DFT results

* Li$_2$O$_6$SbTa [#146]: DFT (r2SCAN) unit-cell volume (hexagonal axes, Z = 3) 311.4 Å³
* Ag4TiTe4 [I-42m]: r2SCAN+rVV10 conventional cell volume (18 atoms) 518.0 Å³
* CaLa$_2$O$_6$Zr [#146]: DFT-PBEsol volume of the unit cell (hexagonal axes) 442.6 Å³, number of atoms in the cell 30
* Cu$_2$Ir$_2$Mo$_3$W [#21]: r2SCAN+SOC volume of the conventional unit cell 227.8 Å³, number of atoms in the cell 16, volume per atom 14.24 Å³